Simulation summary

Formula	Symmetry	Theory	Result
tetragonal PtRh3	I4/mmm, No. 139	DFT-r2SCAN	conventional cell volume 112.8 Å³; number of formula units Z 2
tetragonal CuNiRh	P4mm, No. 99	DFT-r2SCAN	conventional cell volume 72.64 Å³; number of atoms in the cell 6